Computed values

| Formula | Space group | Functional | Result |
|---|---|---|---|
| Bi₆NiRh₂ | P2₁/c | r²SCAN | cell volume 442.4 Å³; number of atoms in the cell 18 |
| Sr3ZrTi2O9 | P4/mmm | GGA-PBEsol | cell volume (15 atoms) 189.3 Å³ |